First-principles data

Task: estimate the r2SCAN+rVV10 result for monoclinic AuCs$_{6}$Br$_{3}$F$_{2}$ in C2/m.
Answer: NN Cs–F separation 2.96 Å, NN Cs–Au separation 3.41 Å and NN Cs–Br separation 3.43 Å

Task: estimate the PBEsol result for Pt2CuAl2 in P3m1.
Answer: elastic modulus C$_{33}$ 278.2 GPa, elastic modulus C$_{44}$ 17.85 GPa, unscreened plasma energy averaged over polarisation directions 6.151 eV, basal-plane Drude plasma energy ħω_p 6.868 eV, Drude plasma frequency for light polarized along c 4.377 eV and direction-averaged ρλ 9.838 10⁻¹⁶ Ω m²

Task: estimate the r2SCAN result for cubic Pd$_{16}$C in Im$\bar{3}$m (spin polarization neglected).
Answer: volumetric mass density 11.53 g/cc, cohesion energy 4.27 eV/atom and density of states at the Fermi energy 1.567 per eV per atom

Q: What does r2SCAN + SOC give for monoclinic Pt$_{8}$Ru$_{2}$Ni in C2/m?
A: The magnetic hardness parameter √(K/(μ₀M_s²)) is 2.02, the upper limit of the energy product is 13 kJ/m³ and the spin magnetisation is 0.26 T.

Task: estimate the r2SCAN result for cubic NaRb$_{7}$Si$_{8}$ in Pa$\bar{3}$ (calculated at 300 K).
Answer: phonon frequency below which 50% of the heat is carried for a grain size of 100 nm 22 cm^-1 and phonon frequency below which 90% of the heat is carried for a grain size of 100 nm 71 cm^-1

Q: What does AM05 give for orthorhombic Zn$_{2}$CuTa in Cmmm?
A: The calculated bandgap energy is 0.00 eV.

Q: What does r2SCAN give for monoclinic Zr$_{2}$ZnNaF$_{11}$ in C2/m?
A: The average electron effective mass is 5.50 m0.

Q: What does r2SCAN+rVV10 give for orthorhombic Ga$_{2}$BaTe$_{4}$ in Cccm (calculated at 600 K)?
A: The phonon frequency below which 50% of the heat is carried for a grain size of 100 nm is 34 cm^-1 and the phonon frequency below which 90% of the heat is carried for a grain size of 100 nm is 91 cm^-1.

Q: What does r2SCAN give for tetragonal ruthenium(IV) oxide (RuO$_{2}$) in P4$_{2}$/mnm?
A: The net spin moment is 0.00 μB/atom.

Task: estimate the HSE06 + SOC result for mobile electrons in tetragonal Lu$_{2}$Ba$_{2}$O$_{5}$ in P4/mmm.
Answer: Seebeck coefficient S at T = 300 K and doping concentration 1e+18 cm⁻³ -447 μV K⁻¹, Seebeck coefficient S at T = 300 K and doping concentration 1e+19 cm⁻³ -254 μV K⁻¹, Seebeck coefficient S at T = 300 K and doping concentration 1e+20 cm⁻³ -93 μV K⁻¹ and Seebeck coefficient S at T = 300 K and doping concentration 1e+21 cm⁻³ -24 μV K⁻¹

Task: estimate the r2SCAN + SOC result for tetragonal Fe$_{2}$ScGe$_{2}$ in I4/mmm.
Answer: spin magnetisation 0.79 T

Q: What does r2SCAN give for trigonal Al$_{4}$Pr$_{3}$Si$_{6}$ in P$\bar{3}$m1?
A: The Pr c-axis RMS displacement at 298 K is 0.075 Å, the rms displacement of Pr perpendicular to c at 298 K is 0.080 Å, the Al c-axis RMS displacement at 298 K is 0.088 Å, the rms displacement of Al perpendicular to c at 298 K is 0.089 Å, the Si c-axis RMS displacement at 298 K is 0.085 Å and the rms displacement of Si perpendicular to c at 298 K is 0.083 Å.

Q: What does r2SCAN+rVV10 give for triclinic C$_{10}$H$_{16}$N$_{4}$O$_{7}$Zn in P$\bar{1}$?
A: The enthalpy of formation is -0.59 eV/atom.

Task: estimate the r2SCAN result for orthorhombic RhMgGe in Pnma.
Answer: mean net atomic charge of Mg from Bader analysis 1.62 e, mean net atomic charge of Rh from Bader analysis -1.18 e and mean net atomic charge of Ge from Bader analysis -0.44 e

Q: What does r2SCAN+U give for hexagonal Mo$_{3}$Zn$_{2}$O$_{8}$ in P6$_{3}$mc?
A: The enthalpy of formation is -1.85 eV/atom.

Task: estimate the r2SCAN+rVV10 result for TiNb3Te6 in P6322.
Answer: saturation magnetisation μ_0M_s 0.050 T and spin polarization P at the Fermi energy 77 %

Q: What does r2SCAN + SOC give for monoclinic Ag$_{2}$Y$_{2}$SeS$_{3}$ in Cm?
A: The spin-splitting energy ΔE (VB) is 0.00 meV, the spin-splitting parameter α of the valence band is 0.07 eV Å, the conduction-band spin splitting is 0.00 meV and the conduction-band spin-splitting constant α is 0.06 eV Å.

Q: What does r2SCAN give for Ir3Ga2Al in P4/mmm?
A: The imaginary part of the dielectric constant due to interband transitions at 3 eV is 15 and the imaginary part of the dielectric constant due to interband transitions at 5 eV is 7.3.

Q: What does r2SCAN give for tetragonal Co$_{3}$Ta in I4/mmm?
A: The on-site magnetic moment m_Ta is -0.24 μB.

Q: What does r2SCAN give for MoCoNi2 in P4/mmm?
A: The mean atomic volume is 11.5 A^3/atom.

Q: What does r2SCAN give for rhombohedral AlGdCO in R$\bar{3}$m?
A: The density of states effective mass for electrons is 0.82 m0, the N$_{c}$ at 300 K is 1.9e+19 cm⁻³, the splitting between the lowest CB and the next like-spin CB is 0.00 eV, the energy distance to the bottom of the conduction band of opposite spin is 0.47 eV, the effective hole mass is 0.53 m0 and the m$_{h}$* (DOS) is 1.0 m0.

Task: estimate the r2SCAN+U result for RaCo2F6 in P-31m.
Answer: enthalpy of formation -2.92 eV/atom

Q: What does PET-OMat-S (machine-learned potential) give for monoclinic MoTa$_{4}$Ti in C2/m (-0.75% strain applied along the [100] axis)?
A: The min. optical phonon freq. at Γ (imag. as negative) is 98.64 cm^-1.

Q: What does HSE06 + SOC give for holes in Ba3Sc2TeO9 in P63mc?
A: The (S²σ/τ)_max at T = 300 K is 11 ×10¹⁰ W/(m K² s), the (S²σ/τ)_max at T = 600 K is 26 ×10¹⁰ W/(m K² s) and the (S²σ/τ)_max at T = 900 K is 34 ×10¹⁰ W/(m K² s).